Computed values

According to HSE06, Ta2NbWRu2 (Cmmm) (at 15 GPa) has a lowest ω_opt(Γ) (< 0 if imaginary) of 111.8 cm⁻¹.